First-principles data

DFT (r2SCAN) predicts that AgCu2RuF8 [P-1] has a vibrational entropy at 50 K of 44 J/(mol K), a vibrational entropy at 100 K of 115 J/(mol K), a vibrational entropy at 200 K of 244 J/(mol K), a vibrational entropy at 298 K of 340 J/(mol K), a vibrational entropy at 600 K of 533 J/(mol K) and a vibrational entropy at 1000 K of 682 J/(mol K).